Simulation summary

| Compound | Symmetry | Method | Result |
|---|---|---|---|
| W6HgSiSe6 | P-6 | WC | volume of the conventional unit cell (14 atoms) 266.5 Å³ |
| Mg5PbSSe5 | R3 | HSE06 | volume of the conventional unit cell (hexagonal axes) 983.5 Å³; number of formula units Z 3 |
| HfTaNi6 | P-6m2 | PBEsol | volume of the conventional unit cell 96.94 Å³; number of atoms in the cell 8; volume per atom 12.12 Å³ |
| inverse perovskite Sc3AlC | - | HSE06 | volume of the conventional unit cell 90.95 Å³; number of formula units Z 1; volume per atom 18.19 Å³ |
| PdZnAl6 | Pmmm | PBEsol | volume of the conventional unit cell (Z = 1) 123.3 Å³ |
| DyNiSn | Pnma | r2SCAN | volume of the conventional unit cell 240.8 Å³; number of formula units Z 4 |
| LiO | P-6m2 | MACE-MPA-0+D3(BJ) (machine-learned potential) | volume of the conventional unit cell 33.70 Å³; number of atoms in the cell 4; volume per atom 8.425 Å³ |
| GaBiTe4 | P2/m | PBE+D3(BJ) | volume of the conventional unit cell 178.1 Å³; number of atoms in the cell 6 |
| NaAgTe | P4/nmm | r2SCAN | volume of the conventional unit cell (Z = 2) 153.8 Å³ |
| Ba2BiNbO6 | P4/mmm | SCAN | volume of the conventional unit cell 159.1 Å³; number of atoms in the cell 10 |
| C15 YFe2 | - | optB86b-vdW | volume of the conventional unit cell 370.6 Å³; number of atoms in the cell 24 |
| NiCoAl4 | I422 | r2SCAN | volume of the conventional unit cell (Z = 2) 164.3 Å³; volume per atom 13.69 Å³ |
| RuPdSi4 | R-3m | PET-OMat-S (machine-learned potential) | volume of the conventional unit cell (hexagonal axes) 281.8 Å³; number of formula units Z 3 |
| MgHg2Te3 | Cc | r2SCAN+rVV10 | volume of the conventional unit cell (24 atoms) 823.4 Å³ |
| Ta3Rh4Cu | Pmma | r2SCAN | volume of the conventional unit cell 238.7 Å³; number of formula units Z 2 |
| Zn5STe4 | R3m | PET-MAD-S 1.6 (machine-learned potential) | volume of the conventional unit cell (hexagonal axes) 800.6 Å³; number of formula units Z 3 |